Within PET-OMat-S (machine-learned potential), triclinic AuAgSrSiTe3Se [No. 1] is found to have a unit cell volume (Z = 1) of 251.3 Å³ and a volume per atom of 31.42 Å³.
PbSn4SeTe4 [I4/mmm] was studied in MACE-MPA-0 (machine-learned potential), where its unit cell volume (Z = 2) equals 644.0 Å³.